Simulation summary

compound, space group, method, fraction of hole scattering due to polar phonons in the pure crystal at 300 K [%], "p-type power factor anisotropy at 300 K (AMSET, best-axis peak over worst-axis value at the same doping)", doping-optimised p-type AMSET power factor along the most favourable axis at 300 K [μW/(cm K²)], electrical conductivity σ computed with AMSET for 10¹⁹ cm⁻³ hole doping at 300 K [S/cm], AMSET-calculated mobility at 300 K for a hole concentration of 10¹⁹ cm⁻³ [cm²/Vs]
Cl₄Cs₂I₂Pd, "I4/mmm, no. 139", "AMSET without the carriers' screening of phonons (r2SCAN's bands fitted to HSE06's, with spin-orbit coupling)", 97, 15.0, 7.7, 6, 4